DFT results

compound	space group	case	functional	remark	result
TlEuS2	R-3m	Eu and Tl on each other's sites, charge: 0	r2SCAN+rVV10	-	energy to exchange two nearby atoms -0.15 eV
Rb2Sc2NpS6	C2/m	-	r2SCAN+rVV10	-	mean Bader basin volume (Rb) 27.9 Å³; mean Bader basin volume (Sc) 10.2 Å³; mean Bader basin volume (Np) 18.8 Å³; mean Bader basin volume (S) 31.7 Å³
C11H7ClFN3O	Cc	-	r2SCAN+rVV10	-	distance to the next valence band 0.00 eV
1L SnSe/IrTe2	-	-	r2SCAN+rVV10	-	unrelaxed work of separation 0.412 J/m²; spacing 3.208 Å; work function of the contact 5.115 eV; change of vacuum level on adding the sheet -0.481 eV
SrMgAg4Zn2	R-3m	-	DFT (r2SCAN)	-	formation energy -0.12 eV/atom
TmCuS2	Pnma	T = 300 K	DFT (r2SCAN)	-	cubic forces at classical thermal displacements percent of harmonic 22; four phonon percent of heat carrying phonons scattering 18; tunnelling percent of conductivity 9
Gd3AlO6	Cmc21	-	DFT (r2SCAN)	-	largest longitudinal piezoelectric strain coefficient 2.3 pC/N; largest longitudinal piezoelectric stress coefficient 0.22 C/m²; largest transverse coefficient e31,f of a clamped film 0.43 C/m²; hydrostatic piezoelectric coefficient 1.1 pC/N; least principal strain coefficient in a field along the polar axis -1.3 pC/N; largest piezoelectric shear coefficient 5.6 pC/N
W2RuN	P-6m2	-	HSEsol	-	lowest optical phonon at the zone centre (negative if imaginary) 107.7 cm⁻¹
Ca8InGa2	C2/m	-	DFT (r2SCAN)	metallic, and in good metals electrons carry most of the heat	bulk over shear modulus 1.50; longitudinal sound speed 4.34 km/s; transverse sound speed 2.57 km/s; mean sound speed 2.85 km/s; Debye temperature 268 K; minimum lattice thermal conductivity 0.53 W/(m K)
Cu8Mg4Ge4PTe15	Cm	(310) surface plane	DFT (r2SCAN)	-	surface energy 0.41 J/m2
MgAuAl2	Cmcm	-	DFT (r2SCAN)	-	field gradient Vzz (Mg) 2.07 ×10²¹ V/m²; field gradient's asymmetry (Mg) 0.89; quadrupole coupling size (Mg) 9.95 MHz; highest NQR line (Mg) 2.68 MHz; field gradient Vzz (Al) -0.31 ×10²¹ V/m²; field gradient's asymmetry (Al) 0.93
CsInH4	F-43m	-	DFT (LDA)	-	lowest optical phonon at the zone centre (negative if imaginary) 74.70 cm⁻¹; mean electronic relative permittivity 3.266; long-wavelength refractive index (mean over directions) 1.807; birefringence (extraordinary less ordinary index) 0.000
diamond-cubic Ge	Fd-3m	C on Ge's site next to Sb on Ge's site	hybrid DFT (HSE06)	-	binding energy (positive if they attract) (Fermi level at the valence band's top) -0.02 eV; binding energy (positive if they attract) (Fermi level at mid-gap) -0.02 eV; binding energy (positive if they attract) (Fermi level at the conduction band's bottom) -0.02 eV; binding energy (positive if they attract) (between neutral defects) -0.02 eV
ZnO	-	gallium–copper defect pair (Ga_{Zn}–Cu_{Zn})	DFT (r2SCAN)	-	binding energy (positive if they attract) (Cu_Zn(0) + Ga_Zn(+1) → Cu_Zn–Ga_Zn(+1)) 0.11 eV
HfPt6Al	P4/mmm	-	DFT (r2SCAN)	-	field gradient's asymmetry (Hf) 0.00; field gradient Vzz (Al) -0.05 ×10²¹ V/m²; field gradient's asymmetry (Al) 0.00
Au2(Se2O5)(SeO3)2	C2/c	gold self-interstitial (Au_{i}), in equilibrium with the host's decomposition products	r2SCAN with HSE06 band edges	further charges may be stable	formation energy with Fermi level at valence band top (charge +3) -1.28 eV; formation energy with Fermi level at valence band top (charge +2) -0.86 eV
Ba4Sm2Cu2O9	P-4n2	-	DFT (r2SCAN)	-	mean spins with what they induce (Cu) 0.67 μB
pyrochlore Y2Ir2O7	-	Ir 4f, reference: iridium, in space group 225	DFT (r2SCAN)	-	binding energy from the Fermi level 60.75 eV; binding energy shift -0.05 eV; initial state part of the shift 0.05 eV; screening part of the shift -0.10 eV
ScCu2Zn10	Fmmm	-	DFT (r2SCAN)	-	quadrupole coupling size (Cu) 8.10 MHz; highest NQR line (Cu) 4.26 MHz
AlGa4N3O3	Pmm2	-	DFT (r2SCAN)	-	mean electronic relative permittivity 4.074; long-wavelength refractive index (mean over directions) 2.018
β-(AlxGa1−x)2O3 (x = 0.375)/β-(AlxGa1−x)2O3 (x = 0.125) interface on a (010) β-Al1.25In0.5Ga0.25O3 substrate	-	-	a dielectric-dependent hybrid + spin-orbit coupling	-	electron barrier from the first layer into the second -0.518 eV; computed first layer's gap 5.71 eV; computed second layer's gap 5.20 eV
MgLa2HfO6	R-3	-	LDA+U	-	lowest optical phonon at the zone centre (negative if imaginary) -64.77 cm⁻¹; mean electronic relative permittivity 4.807; long-wavelength refractive index (mean over directions) 2.192; birefringence (extraordinary less ordinary index) -0.106
SrAuScSe3	P21/m	-	DFT (r2SCAN)	-	elastic constant (C46) 0.8 GPa
HfZrTa2Si2	I4mm	-	DFT (r2SCAN)	-	plasma frequency 4.27 eV; rms Fermi velocity 5.62 ×10⁵ m/s; resistivity times mean free path 16.5 ×10⁻¹⁶ Ω m²; lowest plasma frequency 3.54 eV; highest plasma frequency 4.60 eV; resistivity times mean free path along best axis 14.9 ×10⁻¹⁶ Ω m²